Computed values

Within Boltzmann equation in r2SCAN+rVV10, InSbTeSe2 in R3m (temperature: 300) is found to have a mean lattice thermal conductivity at 300 K by the Boltzmann equation in r2SCAN of 1.08 W/(m K), a lattice thermal conductivity in its worst direction at 300 K by the Boltzmann equation in r2SCAN of 0.48 W/(m K), a ratio of the best direction's lattice thermal conductivity to the worst's at 300 K by the Boltzmann equation in r2SCAN of 2.91, a mean width of the phonons, as a share of their frequency, at 300 K by the Boltzmann equation in r2SCAN of 4.81 % and a share of the lattice thermal conductivity that is tunnelling between modes at 300 K by the Boltzmann equation in r2SCAN of 12.24 %.
2H-AlN (temperature: 300, grain: 20) was studied in Boltzmann equation in r2SCAN, where its mean lattice thermal conductivity at 300 K by the Boltzmann equation in r2SCAN equals 336.61 W/(m K), its lattice thermal conductivity in its worst direction at 300 K by the Boltzmann equation in r2SCAN equals 311.42 W/(m K), its ratio of the best direction's lattice thermal conductivity to the worst's at 300 K by the Boltzmann equation in r2SCAN equals 1.12, its mean width of the phonons, as a share of their frequency, at 300 K by the Boltzmann equation in r2SCAN equals 0.19 %, its share of the lattice thermal conductivity that is tunnelling between modes at 300 K by the Boltzmann equation in r2SCAN equals 0.03 % and its mean lattice thermal conductivity in r2SCAN at 300 K in grains of 20 nm equals 36.5 W/(m K). Experiment gives it a thermal conductivity of 2.85 W/(cm K) (2H).
GaAlSb2 in P-4m2 (temperature: 300) was studied in Boltzmann equation in r2SCAN+rVV10, where its mean lattice thermal conductivity at 300 K by the Boltzmann equation in r2SCAN equals 42.01 W/(m K), its lattice thermal conductivity in its worst direction at 300 K by the Boltzmann equation in r2SCAN equals 39.04 W/(m K), its ratio of the best direction's lattice thermal conductivity to the worst's at 300 K by the Boltzmann equation in r2SCAN equals 1.11, its mean width of the phonons, as a share of their frequency, in r2SCAN with dispersion forces at 300 K equals 0.4 % and its share of the lattice thermal conductivity that is tunnelling between modes at 300 K by the Boltzmann equation in r2SCAN equals 0.20 %.
Within Boltzmann equation in r2SCAN, zinc-blende MgSe (temperature: 300, grain: 20) is found to have a mean lattice thermal conductivity at 300 K by the Boltzmann equation in r2SCAN of 26.87 W/(m K), a lattice thermal conductivity in its worst direction at 300 K by the Boltzmann equation in r2SCAN of 26.87 W/(m K), a ratio of the best direction's lattice thermal conductivity to the worst's at 300 K by the Boltzmann equation in r2SCAN of 1.00, a mean width of the phonons, as a share of their frequency, at 300 K by the Boltzmann equation in r2SCAN of 0.74 %, a share of the lattice thermal conductivity that is tunnelling between modes at 300 K by the Boltzmann equation in r2SCAN of 0.65 % and a mean lattice thermal conductivity in r2SCAN at 300 K in grains of 20 nm of 5.5 W/(m K).
MgZn3Sb4 in P21 (temperature: 300) was studied in Boltzmann equation in r2SCAN, where its mean lattice thermal conductivity at 300 K by the Boltzmann equation in r2SCAN equals 1.83 W/(m K), its lattice thermal conductivity in its worst direction at 300 K by the Boltzmann equation in r2SCAN equals 1.72 W/(m K), its ratio of the best direction's lattice thermal conductivity to the worst's at 300 K by the Boltzmann equation in r2SCAN equals 1.12, its mean width of the phonons, as a share of their frequency, at 300 K by the Boltzmann equation in r2SCAN equals 3.82 % and its share of the lattice thermal conductivity that is tunnelling between modes at 300 K by the Boltzmann equation in r2SCAN equals 8.40 %.
Cu2S in P43212 (temperature: 300) was studied in Boltzmann equation in r2SCAN, where its mean lattice thermal conductivity at 300 K by the Boltzmann equation in r2SCAN equals 1.11 W/(m K), its lattice thermal conductivity in its worst direction at 300 K by the Boltzmann equation in r2SCAN equals 0.91 W/(m K), its ratio of the best direction's lattice thermal conductivity to the worst's at 300 K by the Boltzmann equation in r2SCAN equals 1.33, its mean width of the phonons, as a share of their frequency, in r2SCAN at 300 K equals 6.2 % and its share of the lattice thermal conductivity that is tunnelling between modes in r2SCAN at 300 K equals 20 %. In the lab, Cu2S (phase not stated) shows a thermal conductivity of 0.00418 W/(cm K) (293.2 K, electrical conductivity 370 S/cm).